half-Heusler ScPdSb (space group F-43m, No. 216), H in an interstitial position (H_i), in the growth that favours it most by r²SCAN with HSE06 band edges => ΔHf (EF = E_VBM + Eg/2) 1.73 eV
In2TeSe (space group P-6m2, No. 187), missing Se atom (v_Se), in the growth that favours it most by r²SCAN+rVV10 with HSE06 band edges => ΔHf (EF = E_VBM + Eg/2) 1.60 eV
WZ AlAs, vanadium-on-Al substitution, in the growth that favours it most by r²SCAN with HSE06 band edges => ΔHf (EF = E_VBM + Eg/2) 1.29 eV
La4Si2O7S3 (space group I4_1/amd, No. 141), missing O atom (v_O), site 16h at 0 0.03 0.17, in the growth that favours it most by r²SCAN with HSE06 band edges (remark: further charges may be stable) => ΔHf (EF = E_VBM + Eg/2) 1.27 eV